Calculations on Fm-3m NiSi2(110) on C2/m Al2O3(100) with r²SCAN+rVV10 yield a shortest distance across of 3.10 Å and an interface dipole of 0.16 eV.

With r²SCAN+rVV10, we obtain for Al(111) on top of ZnF2(101) a shortest distance across of 1.83 Å and an interface dipole of -1.02 eV.

With r²SCAN+rVV10, we obtain for Pd5B2(100) on top of Ga2AsP(100) [zincblende (110)] a shortest distance across of 2.32 Å and an interface dipole of -0.35 eV.

With r²SCAN+rVV10, we obtain for MgGeAs2(100) on top of AlInP2(001) [zincblende (100)], lattice match 4 a shortest distance across of 2.42 Å.

Calculations on Ti8C5(0001) on top of MgMoN2(0001) with r²SCAN+rVV10 yield a shortest distance across of 2.23 Å and an interface dipole of 1.91 eV.

Calculations on NbTe4(100) on top of YPtSb(110) with r²SCAN+rVV10 yield a shortest distance across of 2.76 Å and an interface dipole of 0.96 eV.

Calculations on Pnma Ir2Si(001) on F-43m BAs(110) with r²SCAN+rVV10 yield a shortest distance across of 2.09 Å and an interface dipole of -0.0191 eV.

Calculations on R3m MoS2(0001) on Fd-3m C(110), fit 3 with r²SCAN+rVV10 yield a shortest distance across of 3.26 Å.

With r²SCAN+rVV10, we obtain for ZrRu(110) on top of CdTe(110) a shortest distance across of 2.59 Å and an interface dipole of 0.0771 eV.